Rb3NaBe2F8 (space group P-3m1), holes; HSE06 + spin-orbit coupling (remark: The holes are so heavy that they may hop rather than move in bands, which the calculation assumes); 300 K Seebeck coefficient when doped to 1e+18 carriers per cubic centimeter 805 μV K⁻¹; 300 K Seebeck coefficient when doped to 1e+19 carriers per cubic centimeter 606 μV K⁻¹; 300 K Seebeck coefficient when doped to 1e+20 carriers per cubic centimeter 408 μV K⁻¹; 300 K Seebeck coefficient when doped to 1e+21 carriers per cubic centimeter 211 μV K⁻¹
TaPtTe5 (space group Cmcm), electrons in the conduction band; r2SCAN + spin-orbit coupling (remark: The undoped crystal's own electrons and holes change the coefficient by 10 μV/K or more up to 10²⁰ per cm³ at 300 K, up to 10²⁰ at 600 K and up to 10²¹ at 900 K, and the second set's often at heavier doping and lower temperature too. Those values, of which some even have their sign reversed, hang on the overlap, and on giving electrons and holes the same relaxation time. r2SCAN can close a real gap); 300 K Seebeck coefficient when doped to 1e+18 carriers per cubic centimeter 4 μV K⁻¹; 300 K Seebeck coefficient when doped to 1e+19 carriers per cubic centimeter 4 μV K⁻¹; 300 K Seebeck coefficient when doped to 1e+20 carriers per cubic centimeter 5 μV K⁻¹; 300 K Seebeck coefficient when doped to 1e+21 carriers per cubic centimeter 5 μV K⁻¹
GeAs4Te7 (space group P-3m1), holes; r2SCAN + spin-orbit coupling (remark: The undoped crystal's own electrons and holes change the coefficient by 10 μV/K or more up to 10¹⁸ per cm³ at 300 K, up to 10¹⁹ at 600 K and up to 10²⁰ at 900 K, and the second set's often at heavier doping and lower temperature too. Those values, of which some even have their sign reversed, hang on the gap, and on giving electrons and holes the same relaxation time. r2SCAN usually makes a gap too narrow); 300 K Seebeck coefficient when doped to 1e+18 carriers per cubic centimeter 323 μV K⁻¹; 300 K Seebeck coefficient when doped to 1e+19 carriers per cubic centimeter 250 μV K⁻¹; 300 K Seebeck coefficient when doped to 1e+20 carriers per cubic centimeter 104 μV K⁻¹
alpha-lithium boron nitride, p-type transport; r2SCAN + spin-orbit coupling; 300 K Seebeck coefficient when doped to 1e+18 carriers per cubic centimeter 687 μV K⁻¹; 300 K Seebeck coefficient when doped to 1e+19 carriers per cubic centimeter 489 μV K⁻¹; 300 K Seebeck coefficient when doped to 1e+20 carriers per cubic centimeter 291 μV K⁻¹; 300 K Seebeck coefficient when doped to 1e+21 carriers per cubic centimeter 101 μV K⁻¹